First-principles data

Y2IrC2 in I4/mmm by r2SCAN+rVV10 → formation energy -0.47 eV atom⁻¹
MgMn2P2 in P-3m1 by DFT-r2SCAN → formation energy -0.65 eV atom⁻¹
MnP-type NiSi in Pnma by DFT-PBE → formation energy -0.50 eV atom⁻¹; vs experiment: formation enthalpy = -89.6 kJ/mol (298 K)
LiCaAlF6 in P31c by DFT-HSE06 → formation energy -3.70 eV atom⁻¹
AlYO3 in P3m1 by DFT-PBEsol → formation energy -3.11 eV atom⁻¹; vs experiment: AlYO3 (perovskite, Pnma): formation enthalpy = -1813.4 kJ/mol, or -3.7589 eV/atom (298 K)
Li5TaO5 in C2/m by DFT-r2SCAN → formation energy -2.53 eV atom⁻¹
Tl3FeF6 in R-3 by DFT-PBE → formation energy -1.98 eV atom⁻¹
MoS2Br3 in P-1 by r2SCAN+U+rVV10 → formation energy -0.40 eV atom⁻¹